Formula  Symmetry  Theory  Result
PtCOCl2  P42/m  r²SCAN+rVV10  field gradient Vzz (C) -6.14 ×10²¹ V/m²; field gradient's asymmetry (C) 0.07; field gradient Vzz (O) -0.89 ×10²¹ V/m²; field gradient's asymmetry (O) 0.60; quadrupole coupling size (O) 0.554 MHz; highest NQR line (O) 0.157 MHz
Sn9In2Ba3  Immm  r2SCAN meta-GGA  field gradient Vzz (In) 7.11 ×10²¹ V/m²; field gradient's asymmetry (In) 0.18; quadrupole coupling size (In) 133 MHz; highest NQR line (In) 22.1 MHz
BaSn2Sb2  R-3m  r²SCAN+rVV10  field gradient Vzz (Ba) -1.41 ×10²¹ V/m²; field gradient's asymmetry (Ba) 0.00; quadrupole coupling size (Ba) 8.07 MHz; highest NQR line (Ba) 4.04 MHz; field gradient Vzz (Sn) -3.52 ×10²¹ V/m²; field gradient's asymmetry (Sn) 0.00
Zr2Mn3Ge  P63/mmc  r2SCAN meta-GGA  field gradient Vzz (Zr) -5.04 ×10²¹ V/m²; field gradient's asymmetry (Zr) 0.23; quadrupole coupling size (Zr) 21.5 MHz; highest NQR line (Zr) 6.37 MHz; field gradient Vzz (Mn) -2.84 ×10²¹ V/m²; field gradient's asymmetry (Mn) 0.59
Al20V2Lu  Fd-3m  r2SCAN meta-GGA  field gradient Vzz (Lu) 0.00 ×10²¹ V/m²; field gradient Vzz (V) -2.47 ×10²¹ V/m²; field gradient's asymmetry (V) 0.00; quadrupole coupling size (V) 3.11 MHz; highest NQR line (V) 0.666 MHz
FeMoSi  Pnma  r2SCAN meta-GGA  field gradient Vzz (Mo) 2.29 ×10²¹ V/m²; field gradient's asymmetry (Mo) 0.73; quadrupole coupling size (Mo) 1.22 MHz; highest NQR line (Mo) 0.337 MHz; field gradient Vzz (Fe) -1.08 ×10²¹ V/m²; field gradient's asymmetry (Fe) 0.92
PtY6As2S3  C2/m  r2SCAN meta-GGA  field gradient Vzz (As) 1.57 ×10²¹ V/m²; field gradient's asymmetry (As) 0.76; quadrupole coupling size (As) 11.8 MHz; highest NQR line (As) 6.45 MHz
FeCuCa2O3Se  P4/nmm  r2SCAN meta-GGA  field gradient Vzz (Cu) -0.63 ×10²¹ V/m²; field gradient's asymmetry (Cu) 0.00; quadrupole coupling size (Cu) 3.36 MHz; highest NQR line (Cu) 1.68 MHz; field gradient Vzz (Fe) 3.65 ×10²¹ V/m²; field gradient's asymmetry (Fe) 0.00